Calculated properties

* a-GeSbTeS (atomic ratio Ge:Sb:Te:S = 24:36:26:14): r2SCAN+rVV10 (remark: a learned potential made the glass; its conductivities tend to be high) k_min(300 K) in the Cahill-Pohl model 0.31 W/mK, Cahill–Pohl κ_min(T → ∞) 0.31 W/mK, vL 2.58 km/s, shear wave velocity 1.43 km/s
* tetragonal Mo₆AgC [I4mm]: r²SCAN formation energy from the elements 0.29 eV per atom